r2SCAN+rVV10 shifted to the HSE06 gap predicts that orthorhombic Al1 Ba2 Ce1 S5 in Cmc21, orthorhombic has a long-wavelength refractive index of 2.08, an electronic contribution to the dielectric constant of 4.33, a real part of the complex refractive index at 589 nm of 2.14, a long-wavelength birefringence of 0.043, a Δn at 589 nm of 0.050 and an optical absorption edge at 1 μm⁻¹ (direct transitions only) of 3.03 eV.